Simulation summary

| compound | symmetry | case | method | remark | result |
|---|---|---|---|---|---|
| Th3P4-type La3S4 | - | spin-orbit: if heavy | DFT-r2SCAN | - | clean-limit London penetration depth (r2SCAN, with any spin-orbit correction) 153 nm; clean-limit coherence length (r2SCAN, with any SOC correction) 5 nm; r2SCAN Fermi-surface spread of the superconducting gap Δk, including any spin-orbit correction 14 %; λ × mean-squared phonon energy from r2SCAN (SOC correction included, if any) 366 meV² |
| tin telluride SnTe2 | Pbca, no. 61 | - | r2SCAN+rVV10 | - | E_form -0.10 eV/atom |
| Sr8Sb5S | I-4 | - | r2SCAN+rVV10 | - | shear modulus 17.9 GPa; Young's modulus 46.0 GPa; Poisson coefficient 0.28; theoretical density 4.69 g/cm^3; bulk modulus 35.2 GPa; universal anisotropy 0.91 |
| 4H-Ge | - | Li_Ge (site 2 of 2), 3.12% Li | DFT-r2SCAN | doubtful: the k-mesh, or the interpolation on it, may be too coarse | avg. dopant–NN distance (4 neighbors) 2.451 Å |
| magnesium zinc telluride MgZnTe2 | Pnma, no. 62 | - | r2SCAN+rVV10 | - | minimum Zn–Te interatomic distance 2.60 Å; minimum Mg–Te interatomic distance 2.76 Å |
| cesium silver thorium sulfide Cs2Ag2ThS4 | C2/m, no. 12 | - | r2SCAN+rVV10 | - | average Bader volume per Cs atom 36.0 Å^3; average Bader volume per Ag atom 19.4 Å^3; average Bader volume per Th atom 20.7 Å^3; average Bader volume per S atom 29.2 Å^3 |
| CmAuAl4Ge2 | R-3m, no. 166 | - | DFT-r2SCAN | - | N(EF) 0.18 per eV per atom |
| NH4SnBr3 | P21 | - | r2SCAN+rVV10 | - | minimum N–H interatomic distance 1.02 Å; minimum H–Br interatomic distance 2.39 Å; minimum Sn–Br interatomic distance 2.80 Å |
| tetragonal BaSrTi2O6 (100) [perovskite (110)]/orthorhombic BiInO3 (100) | - | - | r2SCAN+rVV10 with HSE06 band edges | - | VBM of BaSrTi2O6 relative to BiInO3 -0.329 eV; CBM of BaSrTi2O6 relative to BiInO3 -0.862 eV |
| intermetallic Ca2YAg | P4mm, no. 99 | (110) facet, 7.7 Å film | DFT-HSE06 | doubtful: it includes the strain energy of another functional's geometry | γ_surf 0.61 J/m^2 |
| La(CO3)F | P-62m, no. 189 | Vac_O, site 3g at 0.42 0 0.5, in the growth that favours it most | r2SCAN with HSE06 band edges | The perfect crystal gains by a distortion that a defect or a carrier set off in another calculation, so it is probably unstable at 0 K, and these numbers are for the undistorted form | ΔEf(q = +2) with the Fermi energy at the VBM -3.40 eV; ΔEf(q = +1) with the Fermi energy at the VBM -0.82 eV; ΔEf(q = 0) with the Fermi energy at the VBM 1.96 eV; ΔEf(q = -1) with the Fermi energy at the VBM 7.54 eV; ΔEf(q = -2) with the Fermi energy at the VBM 13.38 eV |
| sodium palladium sulfide NaPd2S3 | P-3m1, no. 164 | - | DFT-r2SCAN | - | E_form -0.64 eV/atom |